Computed values

[r²SCAN+rVV10] Sr2MgBiSb (Cmc21): vibrational free energy (50 K) = 20 meV/atom, vibrational free energy (100 K) = 13 meV/atom, vibrational free energy (200 K) = -15 meV/atom, vibrational free energy (298 K) = -54 meV/atom, vibrational free energy (600 K) = -219 meV/atom, vibrational free energy (1000 K) = -498 meV/atom
[r²SCAN+U] monoclinic MnBO3 (C2/c): vibrational free energy (50 K) = 101 meV/atom, vibrational free energy (100 K) = 100 meV/atom, vibrational free energy (200 K) = 95 meV/atom, vibrational free energy (298 K) = 85 meV/atom, vibrational free energy (600 K) = 22 meV/atom, vibrational free energy (1000 K) = -111 meV/atom
[r²SCAN+U] monoclinic NiMn4O8 (C2/m): vibrational free energy (50 K) = 75 meV/atom, vibrational free energy (100 K) = 74 meV/atom, vibrational free energy (200 K) = 68 meV/atom, vibrational free energy (298 K) = 56 meV/atom, vibrational free energy (600 K) = -17 meV/atom, vibrational free energy (1000 K) = -168 meV/atom
[DFT-r2SCAN] monoclinic SrSnSiO5 (C2/c): vibrational free energy (50 K) = 77 meV/atom, vibrational free energy (100 K) = 75 meV/atom, vibrational free energy (200 K) = 66 meV/atom, vibrational free energy (298 K) = 51 meV/atom, vibrational free energy (600 K) = -31 meV/atom, vibrational free energy (1000 K) = -194 meV/atom
[DFT-r2SCAN] Na3RhCl6 (P-31c): vibrational free energy (50 K) = 31 meV/atom, vibrational free energy (100 K) = 27 meV/atom, vibrational free energy (200 K) = 8 meV/atom, vibrational free energy (298 K) = -23 meV/atom, vibrational free energy (600 K) = -158 meV/atom, vibrational free energy (1000 K) = -397 meV/atom
[DFT-r2SCAN] tetragonal caesium azide: vibrational free energy (50 K) = 84 meV/atom, vibrational free energy (100 K) = 78 meV/atom, vibrational free energy (200 K) = 56 meV/atom, vibrational free energy (298 K) = 26 meV/atom, vibrational free energy (600 K) = -101 meV/atom, vibrational free energy (1000 K) = -321 meV/atom
[r²SCAN+rVV10] B2S2O9 (C2): vibrational free energy (50 K) = 118 meV/atom, vibrational free energy (100 K) = 117 meV/atom, vibrational free energy (200 K) = 112 meV/atom, vibrational free energy (298 K) = 103 meV/atom, vibrational free energy (600 K) = 48 meV/atom, vibrational free energy (1000 K) = -72 meV/atom
[r²SCAN+rVV10] orthorhombic digallium tetrachloride (Pnna): vibrational free energy (50 K) = 26 meV/atom, vibrational free energy (100 K) = 19 meV/atom, vibrational free energy (200 K) = -8 meV/atom, vibrational free energy (298 K) = -46 meV/atom, vibrational free energy (600 K) = -205 meV/atom, vibrational free energy (1000 K) = -475 meV/atom
[r²SCAN+rVV10] cubic In7AlSb8 (F-43m): vibrational free energy (50 K) = 22 meV/atom, vibrational free energy (100 K) = 15 meV/atom, vibrational free energy (200 K) = -12 meV/atom, vibrational free energy (298 K) = -50 meV/atom, vibrational free energy (600 K) = -212 meV/atom, vibrational free energy (1000 K) = -487 meV/atom
[DFT-r2SCAN] cubic AgMgCr4Se8 (F-43m): vibrational free energy (50 K) = 31 meV/atom, vibrational free energy (100 K) = 27 meV/atom, vibrational free energy (200 K) = 8 meV/atom, vibrational free energy (298 K) = -22 meV/atom, vibrational free energy (600 K) = -156 meV/atom, vibrational free energy (1000 K) = -393 meV/atom
[DFT-r2SCAN] orthorhombic BaSrTa2O7 (Immm): vibrational free energy (50 K) = 59 meV/atom, vibrational free energy (100 K) = 57 meV/atom, vibrational free energy (200 K) = 45 meV/atom, vibrational free energy (298 K) = 25 meV/atom, vibrational free energy (600 K) = -73 meV/atom, vibrational free energy (1000 K) = -260 meV/atom
[r²SCAN+rVV10] α-cadmium indium selenide: vibrational free energy (50 K) = 23 meV/atom, vibrational free energy (100 K) = 17 meV/atom, vibrational free energy (200 K) = -9 meV/atom, vibrational free energy (298 K) = -47 meV/atom, vibrational free energy (600 K) = -205 meV/atom, vibrational free energy (1000 K) = -474 meV/atom
[DFT-r2SCAN] hexagonal Sr5Ir3O12 (P-62m): vibrational free energy (50 K) = 59 meV/atom, vibrational free energy (100 K) = 57 meV/atom, vibrational free energy (200 K) = 47 meV/atom, vibrational free energy (298 K) = 29 meV/atom, vibrational free energy (600 K) = -65 meV/atom, vibrational free energy (1000 K) = -245 meV/atom
[r²SCAN+rVV10] trigonal Bi4GeTe7 (P-3m1): vibrational free energy (50 K) = 14 meV/atom, vibrational free energy (100 K) = 4 meV/atom, vibrational free energy (200 K) = -30 meV/atom, vibrational free energy (298 K) = -76 meV/atom, vibrational free energy (600 K) = -262 meV/atom, vibrational free energy (1000 K) = -570 meV/atom
[r²SCAN+rVV10] orthorhombic Cs2Mn3Te4 (Ibam): vibrational free energy (50 K) = 18 meV/atom, vibrational free energy (100 K) = 9 meV/atom, vibrational free energy (200 K) = -22 meV/atom, vibrational free energy (298 K) = -65 meV/atom, vibrational free energy (600 K) = -240 meV/atom, vibrational free energy (1000 K) = -533 meV/atom
[DFT-r2SCAN] Li2PbO3 (C2/c): vibrational free energy (50 K) = 55 meV/atom, vibrational free energy (100 K) = 53 meV/atom, vibrational free energy (200 K) = 42 meV/atom, vibrational free energy (298 K) = 23 meV/atom, vibrational free energy (600 K) = -75 meV/atom, vibrational free energy (1000 K) = -262 meV/atom